DFT results

crystal; space group; system; theory; CBM effective mass [m_0]
SnCs2Te3O12; R-3m; -; DFT-r2SCAN; 0.31
LaSiP3; Pna21; -; DFT-r2SCAN; 0.76
WTa2Ba4O12; R3m; -; DFT-r2SCAN; 1.60
Pb3Mg2S3Se2; Imm2; under an applied pressure of 6 GPa; DFT-PBEsol; 0.24
manganese(III) chloride (MnCl3); C2/c; -; r2SCAN+U+rVV10; 9.30
Mg2BaCsF7; P4/mmm; -; DFT-r2SCAN; 0.55
potassium azide (KN3); R-3m; -; r2SCAN+D4; 1.05
AlPNCl5; P-1; -; r2SCAN+rVV10; 4.70
manaksite (MnNaKSi4O10); -; -; r2SCAN+U; 0.53
PuAg2KCl6; R-3; -; r2SCAN+rVV10; 49.00
SrDy2Al2O7; I4/mmm; -; DFT-r2SCAN; 0.59
AgTiF6; P-1; -; DFT-r2SCAN; 18.00